When CuS (copper(II) sulfide) [P4<sub>2</sub>/mmc, No. 131] is calculated with MACE-MPA-0 (machine-learned potential), the cell volume V (Z = 2) is 72.13 Å³.